formula  space group  system  method  remark  result
HfZr2Ag  P4/mmm  -  GGA-PBEsol  doubtful  ħω_p,c 2.907 eV; product of resistivity and electron mean free path along the c direction 26.06 10⁻¹⁶ Ω m²
HfPdNi2Ge2  P4mm  +1% biaxial strain in the (001) plane  r²SCAN  doubtful  ħω_p,c 2.894 eV